Calculated properties

r2SCAN run on Ir₈ZnAl₇ (Pm3̄m) finished: mass density = 13.89 g/cc, energy above the convex hull of competing phases = -3 meV per atom, atomisation energy per atom = 6.20 eV/atom, electronic DOS g(E_F) = 0.10 per eV per atom
r2SCAN+rVV10 run on RbHg₂PaBr₆ (P2₁/c) finished: barycentre of the filled part of the Pa 5f band referenced to the valence band edge E_v = -2.12 eV, Br 4p electron count per atom (filled states) = 5.2, barycentre of the filled part of the Br 4p band referenced to the valence band edge E_v = -2.43 eV